First-principles data

We ran r2SCAN on InMg2 (space group Immm) and found that its number of electrons in occupied 5s states per In atom is 1.6, its barycentre of the filled part of the In 5s band referenced to the Fermi energy is -5.57 eV, its number of electrons in occupied 5p states per In atom is 3.3 and its barycentre of the filled part of the In 5p band referenced to the Fermi energy is -2.82 eV.
We ran r2SCAN on KBaPb4 (space group F-43m) and found that its number of electrons in occupied 3p states per K atom is 6.0, its barycentre of the filled part of the K 3p band referenced to the Fermi energy is -15.30 eV, its number of electrons in occupied 5p states per Ba atom is 6.0, its barycentre of the filled part of the Ba 5p band referenced to the Fermi energy is -14.40 eV, its number of electrons in occupied 6s states per Pb atom is 1.8 and its barycentre of the filled part of the Pb 6s band referenced to the Fermi energy is -8.18 eV.
We ran r2SCAN on SnCrZnSe4 (space group Imma) and found that its number of electrons in occupied 5p states per Sn atom is 1.9, its number of electrons in occupied 4p states per Se atom is 4.7 and its barycentre of the filled part of the Se 4p band referenced to the Fermi energy is -3.74 eV.
When PrTiGe (space group P4/nmm) is calculated with r2SCAN, the number of electrons in occupied 5d states per Pr atom is 2.2, the barycentre of the filled part of the Pr 5d band referenced to the Fermi energy is -1.56 eV, the number of electrons in occupied 3d states per Ti atom is 2.8, the barycentre of the filled part of the Ti 3d band referenced to the Fermi energy is -1.20 eV, the number of electrons in occupied 4s states per Ge atom is 1.4 and the barycentre of the filled part of the Ge 4s band referenced to the Fermi energy is -8.32 eV.
We ran r²SCAN+U on Ba3LaFe2O9 (space group P-3m1) and found that its number of electrons in occupied 3d states per Fe atom is 5.6, its barycentre of the filled part of the Fe 3d band referenced to the Fermi energy is -5.78 eV, its number of electrons in occupied 2p states per O atom is 5.0 and its barycentre of the filled part of the O 2p band referenced to the Fermi energy is -2.17 eV.
We ran r2SCAN on FeMnMo (space group Imma) and found that its number of electrons in occupied 4d states per Mo atom is 5.4, its barycentre of the filled part of the Mo 4d band referenced to the Fermi energy is -2.40 eV, its number of electrons in occupied 3d states per Mn atom is 5.7, its barycentre of the filled part of the Mn 3d band referenced to the Fermi energy is -2.81 eV, its number of electrons in occupied 3d states per Fe atom is 6.8 and its barycentre of the filled part of the Fe 3d band referenced to the Fermi energy is -2.38 eV.
We ran r2SCAN on BiZn2Ca5 (space group I4/mcm) and found that its number of electrons in occupied 3d states per Zn atom is 10, its barycentre of the filled part of the Zn 3d band referenced to the Fermi energy is -7.23 eV, its number of electrons in occupied 6s states per Bi atom is 1.9, its barycentre of the filled part of the Bi 6s band referenced to the Fermi energy is -11.07 eV, its number of electrons in occupied 6p states per Bi atom is 4.9 and its barycentre of the filled part of the Bi 6p band referenced to the Fermi energy is -2.59 eV.
When AgGa4Te7 (space group Pmn21) is calculated with r²SCAN+rVV10, the number of electrons in occupied 4d states per Ag atom is 9.9, the DOS-weighted average of E − E_VBM over occupied Ag 4d states is -3.77 eV, the number of electrons in occupied 4s states per Ga atom is 1.2, the DOS-weighted average of E − E_VBM over occupied Ga 4s states is -7.00 eV, the number of electrons in occupied 4p states per Ga atom is 1.9 and the number of electrons in occupied 5s states per Te atom is 1.7.